DFT results

vdW-DF3-opt2 predicts that zinc-blende BeS in F-43m has a unit cell volume of 114.5 Å³ and a number of formula units Z of 4. r2SCAN+rVV10 predicts that O₅SnW in P2₁/c, No. 14 has a conventional cell volume of 327.6 Å³ and a number of atoms in the cell of 28. DFT (r2SCAN) predicts that BaLiP₇ in R3m, No. 160 has a unit-cell volume (hexagonal axes) of 736.8 Å³ and a number of atoms in the cell of 27. DFT-PBEsol predicts that MgCd2ZnSe4 in P3m1 has a unit-cell volume (8 atoms) of 209.7 Å³. GFN1-xTB (tight binding) predicts that titanium disulfide (TiS₂) in P3̄m1, No. 164 (remark: doubtful: it relaxed to a cell whose proportions differ from the given one's by over 8%) has a unit-cell volume of 51.94 Å³ and a number of atoms in the cell of 3. DFT (LDA) gives fcc gold a unit-cell volume of 67.46 Å³ and a number of atoms in the cell of 4. DFT (r2SCAN) predicts that La₂MgSn₂ in P4/mbm, No. 127 has a unit-cell volume of 303.6 Å³ and a number of atoms in the cell of 10. TM gives rock-salt aluminum nitride a unit cell volume of 65.70 Å³, a number of formula units Z of 4 and a volume per atom of 8.212 Å³. r2SCAN+rVV10 predicts that BaO₈Tl₄V₂ in Cm, No. 8 has a conventional cell volume (30 atoms) of 578.1 Å³. r2SCAN+rVV10 gives MnSnTe₄Tl₂ in I4̄2m, No. 121 a unit-cell volume (Z = 2) of 513.0 Å³. DFT-PBEsol gives Cd₂GeO₆Si in R3, No. 146 a unit cell volume (hexagonal axes) of 327.2 Å³ and a number of formula units Z of 3. N12-SX predicts that MgBeZn2O4 in I-42m has a cell volume V of 166.6 Å³ and a number of atoms in the cell of 16. r2SCAN+rVV10 predicts that Ba₃OSi in Imma, No. 74 has a conventional cell volume of 606.7 Å³ and a number of formula units Z of 4. DFT-PBEsol gives Pt₃Ru₂ in R3̄m, No. 166 a volume of the conventional unit cell (hexagonal axes) of 215.5 Å³ and a number of atoms in the cell of 15. SevenNet-l3i5 (machine-learned potential) predicts that As₂Ga₃Sb in I4̄m2, No. 119 has a unit cell volume (Z = 2) of 307.6 Å³ and a volume per atom of 25.63 Å³. DFT (r2SCAN) predicts that AsCuPd₂ in Fm3̄m, No. 225 has a unit cell volume of 229.8 Å³ and a number of atoms in the cell of 16. r2SCANh gives AgIn₃K₂Se₆ in C2/c, No. 15 a cell volume (96 atoms) of 2938 Å³. PET-MAD-S 1.6 (machine-learned potential) gives ScZr4In in Cmmm a volume of the unit cell (Z = 2) of 276.6 Å³ and a volume per atom of 23.05 Å³. MACE-MPA-0 (machine-learned potential) predicts that beta-AlGaO₃ in C2/m, No. 12 has a conventional cell volume (20 atoms) of 207.9 Å³ and a volume per atom of 10.39 Å³. DFT (r2SCAN) predicts that Li2MgZrSe4 in P2/m has a unit-cell volume of 165.7 Å³ and a number of formula units Z of 1. r2SCAN+rVV10 predicts that chromium disulfide (CrS₂) in P4₂/mnm, No. 136 has a volume of the unit cell (Z = 2) of 105.7 Å³. DFT-PBEsol gives Co₁₀Fe₃Pt in P3m1, No. 156 a unit cell volume (Z = 1) of 154.4 Å³. DFT-PBEsol gives cubic zinc selenide a volume of the conventional unit cell (8 atoms) of 179.3 Å³ and a volume per atom of 22.41 Å³. DFT (r2SCAN) gives Ba₃O₄ in I4/mmm, No. 139 a cell volume V of 275.7 Å³ and a number of formula units Z of 2. r2SCAN+U predicts that As₂MnO₆ in P3̄1m, No. 162 has a cell volume (Z = 1) of 94.41 Å³. r2SCAN+rVV10 predicts that AsBiSnZn in Cc, No. 9 has a cell volume V of 466.2 Å³, a number of formula units Z of 4 and a volume per atom of 29.14 Å³. EAM (force field) gives AgAu₂Pd₆ in C2/m, No. 12 a volume of the unit cell (18 atoms) of 277.4 Å³ and a volume per atom of 15.41 Å³. DFT-PBE gives Li4Mo3O8 in R3m a cell volume V (hexagonal axes, 45 atoms) of 431.6 Å³. r2SCAN+rVV10 predicts that wurtzite GeC in P63mc has a cell volume V (4 atoms) of 47.36 Å³. DFT (r2SCAN) predicts that CoIr₂La₆Rh in R3, No. 146 has a cell volume (hexagonal axes) of 871.2 Å³ and a number of atoms in the cell of 30. HISS gives Ba₂MoNZn in P4/mmm, No. 123 (remark: doubtful) a cell volume V (5 atoms) of 137.7 Å³. DFT (r2SCAN) predicts that Bi2SiO5 in Aem2 has a volume of the unit cell (Z = 4) of 443.2 Å³.